Computed values

## Fr2SeS2 (Cmc21, #36)
DFT (PBEsol) results
conventional cell volume (Z = 4): 699.2 Å³
volume per atom: 34.96 Å³

## LaSb (P-6m2, #187)
r2SCAN meta-GGA results
unit cell volume: 72.04 Å³
number of atoms in the cell: 2